BaCaP<sub>4</sub>O<sub>12</sub> (P2<sub>1</sub>/c)
functional: DFT (r2SCAN)
gap slope with pressure: 87.3 meV/GPa
theoretical gap slope with log volume: -3.65 eV
theoretical least direct gap slope with log volume: -4.08 eV
hydrostatic bulk modulus: 41.8 GPa

Ba<sub>3</sub>FeO<sub>5</sub> (Pnma)
functional: r²SCAN+U
gap slope with pressure: -32.6 meV/GPa
theoretical gap slope with log volume: 2.12 eV
theoretical least direct gap slope with log volume: 1.97 eV
log moment slope with log volume: 0.04
hydrostatic bulk modulus: 65.0 GPa